Q: What does r²SCAN give for Sc4MoN4 [I4/m, No. 87]?
A: The largest atomic magnetic moment is 0.90 μ_B, the net magnetization is 0.00 T, the magnitude of the spin polarization at the Fermi level is 0.00 % and the energy of the lowest non-ferromagnetic order relative to the ferromagnetic state is -16 meV per magnetic atom.

Task: estimate the r²SCAN result for Zr3Ru3Ge2B [P-62m].
Answer: N_4d(E_F) of Zr in states/(eV·Zr atom) 0.26, N_4d(E_F) of Ru in states/(eV·Ru atom) 0.65, N_4s(E_F) of Ge in states/(eV·Ge atom) 0.013, N_4p(E_F) of Ge in states/(eV·Ge atom) 0.057 and N_2p(E_F) of B in states/(eV·B atom) 0.099

Q: What does r²SCAN give for a (100) slab of YAgS2 [C2, No. 5] (t_film = 10.0 Å)?
A: The calculated bandgap is 2.23 eV.

Q: What does r²SCAN+rVV10 give for C14H8CuN8 [Cc]?
A: The band gap pressure coefficient is 16.5 meV/GPa, the calculated dE_g/d ln V is -0.25 eV, the calculated logarithmic volume derivative of the minimum direct bandgap is -0.32 eV and the modulus of hydrostatic compression is 14.9 GPa.

Q: What does r²SCAN give for 121Sb Mössbauer spectroscopy of ordered ZrSb0.5P0.5 [P63/mmc, No. 194]?
A: The Sb isomer shift relative to InSb is 1.29 mm/s, the quadrupole coupling eQV_zz at the Sb site is 2.20 mm/s, the electric field gradient V_zz at Sb is -5.01 ×10²¹ V/m² and the EFG asymmetry parameter η at the Sb site is 0.00.

Task: estimate the r²SCAN with HSE06 band edges result for a tin-on-zinc antisite in LiNbO3-type ZnSnO3 (under the most favorable growth conditions for the defect) (remark: further charges may be stable).
Answer: defect formation energy of the +2 charge state for E_F at the valence band edge -5.33 eV and defect formation energy of the +1 charge state for E_F at the valence band edge -2.24 eV

Task: estimate the r²SCAN+rVV10 result for KTl2UCl8 [P2/m, No. 10].
Answer: volume 32.7 Å^3/atom

Q: What does MACE-MPA-0 (machine-learned potential) give for Sc2AgP2O [C2/m, No. 12]?
A: The volume is 16.3 Å^3/atom.

Task: estimate the r²SCAN+rVV10 result for C8H4ClF3N4 [P212121, No. 19].
Answer: mean Bader basin volume V_Bader of C 8.3 Å^3, mean Bader basin volume V_Bader of H 6.0 Å^3, mean Bader basin volume V_Bader of N 14.0 Å^3, mean Bader basin volume V_Bader of Cl 29.7 Å^3 and mean Bader basin volume V_Bader of F 15.1 Å^3

Task: estimate the r²SCAN result for Gd2SiO4(CO3) [P-1].
Answer: stiffness coefficient c24 8.2 GPa, stiffness coefficient c25 -7.9 GPa, stiffness coefficient c26 14.4 GPa, stiffness coefficient c34 24.4 GPa, stiffness coefficient c35 0.4 GPa and stiffness coefficient c36 5.1 GPa

Q: What does r²SCAN give for CaAgF4 [I41/a, No. 88]?
A: The B/G is 2.65, the longitudinal speed of sound is 4.70 km s⁻¹, the shear sound velocity is 2.35 km s⁻¹, the v_m is 2.64 km s⁻¹, the T_Debye is 329 K and the lower limit of lattice thermal conductivity is 0.92 W/(m K).

Q: What does r²SCAN+U give for Mn2(PO4)Cl [Pna21, No. 33]?
A: The B_0 is 78 GPa.